Calculated properties

r2SCAN with HSE06 band edges predicts that an O monovacancy in Al$_2$GeO$_4$F$_2$ (No. 62) (on the 4c site with fractional coordinates (0.03, 0.25, 0.28)) (remark: further charges may be stable) has an emission FWHM at 300 K for electron capture in charge state +2 of 0.96 eV. r2SCAN with HSE06 band edges predicts that a B interstitial in LaB$_3$O$_6$ (No. 15) (remark: further charges may be stable) has a PL FWHM (300 K, hole capture, initial charge -2) of 0.77 eV. r2SCAN+rVV10 with HSE06 band edges predicts that substitutional Tm on the Ca site in LiCaYBr$_6$ (No. 163) (remark: further charges may be stable) has a PL FWHM (300 K, hole capture, initial charge 0) of 0.39 eV. r2SCAN with HSE06 band edges gives a S monovacancy in La$_3$BeAlS$_7$ (No. 173) (on the 6c site with fractional coordinates (0.11, 0.59, 0.28)) (remark: further charges may be stable) a PL FWHM (300 K, hole capture, initial charge +1) of 0.45 eV. r2SCAN with HSE06 band edges gives substitutional Cu in C (No. 227) an emission FWHM at 300 K for electron capture in charge state 0 of 0.32 eV. r2SCAN+rVV10 with HSE06 band edges predicts that substitutional Ni on the Cd site in cubic CdTe (remark: further charges may be stable) has a PL FWHM (300 K, hole capture, initial charge -1) of 0.21 eV. r2SCAN with HSE06 band edges predicts that substitutional C on the As site in VRuAs (No. 216) (remark: further charges may be stable) has an emission FWHM at 300 K for electron capture in charge state 0 of 0.31 eV. r2SCAN with HSE06 band edges gives N on O's site in In2MoO6 (P42/mnm) (site 8j at 0.31 0.31 0.35) a PL FWHM (300 K, hole capture, initial charge -1) of 0.47 eV. r2SCAN with HSE06 band edges gives substitutional N on the S site in RbAg$_3$S$_2$ (No. 12) (on the 4i (0.48, 0, 0.77) site) a PL FWHM (300 K, hole capture, initial charge -1) of 0.39 eV. r2SCAN with HSE06 band edges gives an O monovacancy in Ga$_4$SiO$_8$ (No. 12) (on the 4i (0.35, 0, 0.54) site) (remark: further charges may be stable) a PL FWHM (300 K, hole capture, initial charge 0) of 0.66 eV. r2SCAN with HSE06 band edges predicts that interstitial H in AgCu$_2$PS$_4$ (No. 31) has a PL FWHM (300 K, hole capture, initial charge 0) of 0.39 eV. r2SCAN with HSE06 band edges gives substitutional Dy on the Cu site in Cu$_2$Ga$_2$SeS$_3$ (No. 5) (remark: further charges may be stable) a PL FWHM (300 K, hole capture, initial charge 0) of 0.39 eV. r2SCAN with HSE06 band edges predicts that As on S's site in SrS2 (I4/mcm) has an emission FWHM at 300 K for electron capture in charge state 0 of 0.36 eV. r2SCAN+rVV10 with HSE06 band edges gives Ba vacancy in BaPtCl6 (C2/c) an emission FWHM at 300 K for electron capture in charge state -1 of 0.35 eV. r2SCAN with HSE06 band edges predicts that Pb on Bi's site in BiNbO4 (P-1) (site 2i at 0.27 0.12 0.63) has an emission FWHM at 300 K for electron capture in charge state 0 of 0.54 eV. r2SCAN with HSE06 band edges predicts that substitutional Li on the Mg site in wurtzite-derived Mg$_2$PN$_3$ (remark: further charges may be stable) has an emission FWHM at 300 K for electron capture in charge state 0 of 0.64 eV. r2SCAN with HSE06 band edges predicts that substitutional N on the S site in NdEr$_3$S$_6$ (No. 11) (site multiplicity 2, Wyckoff letter e, coordinates 0.39 0.25 0.56) (remark: further charges may be stable) has an emission FWHM at 300 K for electron capture in charge state 0 of 0.46 eV. r2SCAN with HSE06 band edges gives substitutional C on the P site in BaSi$_7$P$_{10}$ (No. 1) (Wyck. 1a, frac. coords. 0.35 0.43 0.25) an emission FWHM at 300 K for electron capture in charge state 0 of 0.26 eV. r2SCAN with HSE06 band edges predicts that substitutional Ba on the K site in wadeite (K$_2$ZrSi$_3$O$_9$) (remark: further charges may be stable) has a PL FWHM (300 K, hole capture, initial charge 0) of 0.79 eV. r2SCAN with HSE06 band edges gives substitutional Mg on the Y site in YAlTeO$_6$ (No. 163) (remark: further charges may be stable) an emission FWHM at 300 K for electron capture in charge state 0 of 0.75 eV.